Task: estimate the HSE06 with spin-orbit coupling where it matters, averaged at 300 K, over all directions result for BaCd2As2 [I4/mmm] (carriers: both).
Answer: avg. m$_{h}$* at the HSE06 level 0.15 mₑ

Q: What does r2SCAN meta-GGA give for Y2Pd2Pt4B [I4/mmm]?
A: The number of electrons in occupied 4d states per Y atom is 2.0, the centre of gravity of the occupied Y 4d states with respect to the Fermi energy is -4.04 eV, the number of electrons in occupied 4d states per Pd atom is 9.3, the centre of gravity of the occupied Pd 4d states with respect to the Fermi energy is -3.73 eV, the number of electrons in occupied 5d states per Pt atom is 9.0 and the centre of gravity of the occupied Pt 5d states with respect to the Fermi energy is -4.09 eV.